DFT results

C$_{18}$H$_{10}$Cl$_2$N$_2$O$_4$ (P2$_1$/c, no. 14) by r²SCAN+rVV10 -> m$_e$* (DOS) 7.9 mₑ, N$_C$ (300 K) 5.6e+20 cm^-3, CB1–CB2 separation 0.00 eV, effective mass (holes) 4.7 mₑ, hole density-of-states effective mass 6.9 mₑ, effective density of states in the valence band at 300 K 4.6e+20 cm^-3
CsH$_2$RbS$_2$ (Pm, no. 6) by r²SCAN+rVV10 -> calculated E$_g$ (direct) 3.56 eV
Cu$_2$GeS$_2$Te$_2$Zn (C2, no. 5), 300 K by DFT (r2SCAN) -> κ$_{lat}$ (a axis) 6.4 W/(m·K), phonon thermal conductivity along b 6.4 W/(m·K), κ$_L$,c 6.4 W/(m·K)
intermetallic Ir$_5$Pd (P4/mmm, no. 123), in the Pt$_5$Pd lattice by PET-OMat-S (machine-learned potential) -> bulk elastic modulus 210 GPa
lanthanum palladium germanide La$_3$PdGe$_3$ (Imm2, no. 44) by DFT (r2SCAN) -> bulk elastic modulus 70 GPa
ordered Mg$_{0.25}$Zn$_{0.75}$O (Pmn2$_1$, no. 31), (100) facet, top layer Zn$_2$O$_2$, then MgZnO$_2$, from the bulk band edges by DFT (r2SCAN) -> surface ionization energy 6.55 eV
molybdenum nickel arsenide Mo$_2$NiAs (P2$_1$/m, no. 11) by DFT (r2SCAN) -> density of states within about 0.2 eV of the Fermi energy 0.521 states/eV per atom
La$_4$O$_4$Se$_3$(100) deposited on TlErS$_2$(0001) by r²SCAN+rVV10 with HSE06 band edges (remark: 4f levels left out) -> barrier height for holes going from the film to the substrate -0.405 eV, barrier height for electrons going from the substrate to the film 0.0115 eV
beryllium telluride BeTe (F-43m, no. 216) by hybrid DFT (HSE06) -> calculated E$_g$ (direct) 4.48 eV; vs measured: smallest direct gap = 4.1 eV (zinc blende, 300 K, optical reflection)
Zr$_7$Si$_{3.3}$Te$_{23}$O$_{66.7}$ glass by r²SCAN+rVV10 (remark: a learned potential made the glass) -> Cahill-Pohl minimum thermal conductivity at 300 K 0.66 W/(m·K), high-temperature limit of the Cahill-Pohl minimum thermal conductivity 0.69 W/(m·K), P-wave velocity V$_P$ 3.62 km s⁻¹, transverse elastic wave velocity 2.07 km s⁻¹
ordered Mg$_{0.5}$Zn$_{0.5}$Se (Cm, no. 8), (30-1) facet, top layer MgZnSe$_2$, then MgZnSe$_2$, from the bulk band edges by hybrid DFT (HSE06) -> surface electron affinity χ 3.61 eV
strontium sulfide SrS$_3$ (Aea2, no. 41), F dopant on a S site, Wyck. 8b, frac. coords. 0.14 0.17 0.64 by hybrid DFT (HSE06) (remark: further charges may be stable) -> (0/−) acceptor level above the valence band 0.09 eV, (0/−) acceptor level below the conduction band 1.93 eV
CdGa$_4$Ni$_3$PbRh$_2$ (P4/nmm, no. 129), (001) facet, slab: large by RPBE -> RPBE ΔE$_{ads}$(*H) 0.63 eV
Hf4Fe2In3Sn2 (P2/m) by DFT (r2SCAN) -> closest Fe–Fe contact distance 2.55 Å, nearest-neighbour bond length d(Hf–Fe) 2.61 Å, nearest-neighbour bond length d(Fe–In) 2.81 Å, nearest-neighbour bond length d(Fe–Sn) 2.82 Å, closest In–In contact distance 2.96 Å
Ca3Rh4Al12 (P63/mmc) by DFT (r2SCAN) -> real permittivity ε′ at 633 nm 7.8, ε″(633 nm) 14
Ge$_4$S$_5$Tl$_2$ (P2$_1$/c, no. 14) by vdW-DF3-opt2 -> density 5.63 g/cm^3
Si3Te4 (R-3m) by hybrid DFT (HSE06) (remark: doubtful) -> density of states within about 0.2 eV of the Fermi energy 0.491 states/eV per atom
arsenopyrite-type P$_2$Rh (P2$_1$/c, no. 14) by DFT (r2SCAN) -> dimensionless Fröhlich coupling strength for electrons 0.293, electron polaron binding energy 13 meV, conduction-band polaron mass 1.8 mₑ, ⟨ħω_LO⟩ 45 meV
post-titanite CaGe$_2$O$_5$, (100) facet, top layer 2 O, then Ca, from the bulk band edges by hybrid DFT (HSE06) -> surface ionization energy 8.12 eV
scandium gallium aluminum nitride ScGa$_2$AlN$_4$ (P-4m2, no. 115), (110) biaxial strain, ε = -3% by MN15-L -> calculated E$_g$ 2.81 eV
Sn3AsP2 (I4/mmm) by DFT (r2SCAN) -> interband contribution to ε$_2$ at 0.5 eV 4.1, interband contribution to ε$_2$ at 0.75 eV 1.8, interband contribution to ε$_2$ at 1 eV 1.5, interband contribution to ε$_2$ at 1.25 eV 1.7, interband contribution to ε$_2$ at 1.5 eV 4.5, interband contribution to ε$_2$ at 2 eV 47
BaLaAgTe2Se (Cmcm), holes by HSE06 + SOC -> Seebeck coefficient at 900 K and a carrier concentration of 1e+18 cm⁻³ 632 μV K⁻¹, Seebeck coefficient at 900 K and a carrier concentration of 1e+19 cm⁻³ 434 μV K⁻¹, Seebeck coefficient at 900 K and a carrier concentration of 1e+20 cm⁻³ 243 μV K⁻¹, Seebeck coefficient at 900 K and a carrier concentration of 1e+21 cm⁻³ 88 μV K⁻¹
GeNb$_2$Te$_4$ (P2$_1$/c, no. 14) by r²SCAN+rVV10 -> cell volume per atom 26.4 Å^3/atom
intermetallic ScMnRh$_2$ (P4/mmm, no. 123), (001) facet, top layer a half-occupied layer of Rh, then ScMn by DFT (r2SCAN) -> Δz of surface Rh (positive away from the slab center) -0.29 Å